Calculated properties

- CaGaNi (P4/nmm): r2SCAN volume 19.8 Å³/atom